an index that was given by hand gives LaIrSi3 (space group I4mm) (gap: HSE06) (remark: with an index that was given by hand) a mask-induced best-focus difference between two pitches of 5.6 nm, a contrast for dense lines and spaces on the mask of 97.8 %, a film RI at 193 nm of 2.60 and a film extinction coefficient at 193 nm of 2.12.